Simulation summary

lanthanum gallium germanide La2Ga3Ge in Pmm2 by r2SCAN => L* 73, a* 8, yellowness (b*) 2, chroma (C*ab) 8
yttrium platinum fluoride YPtF7 in P21/c by r2SCAN => formation energy relative to the convex hull 0.0 meV/atom, cohesive energy per atom 4.62 eV/atom, calculated density 5.51 g/cc, ΔEf with SOC -2.867 eV/atom
TiRhAs in Pnma by r2SCAN+rVV10 => theoretical bandgap energy 0.0 eV
BaCu2P4 in Fddd, holes by HSE06 + SOC => thermoelectric power (TEP) at room temperature with doping of 1e+18 per cubic centimetre 0 μV K⁻¹, thermoelectric power (TEP) at room temperature with doping of 1e+19 per cubic centimetre 1 μV K⁻¹, thermoelectric power (TEP) at room temperature with doping of 1e+20 per cubic centimetre 16 μV K⁻¹, thermoelectric power (TEP) at room temperature with doping of 1e+21 per cubic centimetre 34 μV K⁻¹
Y5Rh6Zn in Immm by r2SCAN => ħω_p 3.60 eV, rms band velocity at the Fermi level 5.93 ×10⁵ m/s, resistivity–mean free path product (ρλ) 24.4 ×10⁻¹⁶ Ω m², minimum plasma frequency 3.22 eV, maximum Drude plasma frequency 3.94 eV, resistivity scaling figure of merit ρλ for the best axis 22.1 ×10⁻¹⁶ Ω m²
W2B on F-terminated diamond(110) by r2SCAN with HSE06 band edges (remark: this method failed its lab check) => Ec − EF at the interface 1.48 eV, EF − Ev at the interface 3.82 eV
LaYNiCu in F-43m, (110) surface, 7.3 Å film by HSE06 => work function 2.9 eV
barium silver tin sulfide BaAgSn2S4 in Cmcm by HSE06 => theoretical band gap including spin-orbit coupling 0.00 eV